When NaAgLiRhH$_6$ (F$\bar{4}$3m) is calculated with PBEsol, the volume per atom is 8.6 A^3/atom.

We ran r2SCAN on MgRu$_4$Sn$_3$ (I4/mmm) and found that its second-order elastic constant C$_{11}$ is 325 GPa, its second-order elastic constant C$_{12}$ is 117 GPa, its second-order elastic constant C$_{13}$ is 114 GPa, its second-order elastic constant C$_{33}$ is 315 GPa, its second-order elastic constant C$_{44}$ is 99.9 GPa and its second-order elastic constant C$_{66}$ is 101 GPa.

We ran r2SCAN on Ca$_3$MoO$_6$ (C2/m) and found that its energy above the ground-state hull is 44 meV/atom, its energy of cohesion is 5.79 eV atom⁻¹ and its D$_{calc}$ is 3.98 g/cm³.

We ran r²SCAN+rVV10 on antimony-121 Mössbauer spectra of Y$_5$ZrSb$_6$ (C2/m) and found that its ⟨δ⟩ relative to InSb is 1.50 mm/s.

We ran r²SCAN+rVV10 on CsTe$_3$Se (P$\bar{1}$) and found that its calculated minimum vertical gap between the valence and conduction bands is 0.81 eV and its calculated E$_g$ (with SOC) is 0.77 eV.

We ran r²SCAN+rVV10 on amorphous 94.7SiO2–5.3La2O3 (mol%) (remark: a learned potential made the glass; the cells have voids) and found that its material density is 2.69 g/cm³.

We ran r²SCAN+rVV10 on amorphous Si61Y39 oxynitride with 57% N (remark: a learned potential made the glass) and found that its clamped-ion relative permittivity is 4.03 and its static dielectric constant (electronic + ionic) is 13.0.

We ran r²SCAN+rVV10 on W (110) (Im$\bar{3}$m) with a cubic NiAl (110) overlayer and found that its interface separation energy is 4.42 J m-2, its minimum interfacial distance is 2.59 angstrom and its work function difference (NiAl minus W) is -0.21 eV.

When CaPt$_2$GaGe (I4mm) is calculated with PET-OMat-S (machine-learned potential), the enthalpy of formation is -0.77 eV atom⁻¹.

When SrSnSi$_3$O$_9$ (P$\bar{6}$c2) is calculated with r2SCAN (remark: signs depend on the cell's orientation), the r22 (electronic contribution) is -0.31 pm/V.

When PbZrO$_4$ (I4$_1$md) (at 600 K) is calculated with r2SCAN, the 100 × F$_{cubic}$/F$_{harmonic}$ at classical thermal displacements is 22, the percent 4-phonon contribution to τ⁻¹ of heat-carrying phonons is 11 and the percentage contribution of tunneling to thermal conductivity is 15.

When Nd$_4$Zr$_3$TiO$_{14}$ (R$\bar{3}$m) is calculated with r²SCAN shifted to the HSE06 gap, the long-wavelength index of refraction is 2.05, the high-frequency dielectric constant ε$_∞$ is 4.21, the refractive index at 589 nm is 2.09, the long-wavelength birefringence is 0.020, the optical birefringence at 589 nm is 0.022 and the V$_d$ is 36.

We ran r2SCAN on CaSnSiO$_5$ (C2/c) and found that its high-frequency dielectric constant ε$_∞$ (r2SCAN) is 3.21.

We ran optB86b-vdW on MgZr2C (R3m) (on the lattice of MgTi2C) and found that its density of states within about 0.2 eV of the Fermi energy is 0.732 states/eV per atom and its mean Fermi velocity ⟨v$_F$⟩ is 2.836 10⁵ m/s.

We ran r²SCAN+rVV10 on Nb$_3$VTe$_6$ (P6$_3$22) and found that its d ln μ/d ln V of the magnetic moment μ is 1.28 and its inverse volume compressibility is 65.1 GPa.

When CoCuAl$_3$ (I4mm) is calculated with PET-OMat-S (machine-learned potential) (remark: doubtful: it relaxed to a cell whose proportions differ from the given one's by over 8%), the volume per atom is 13.2 A^3/atom.